Simulation summary

Task: estimate the SevenNet-0 (machine-learned potential) result for KPdIn (F-43m, #216).
Answer: unit cell volume 336.0 Å³, number of atoms in the cell 12 and volume per atom 28.00 Å³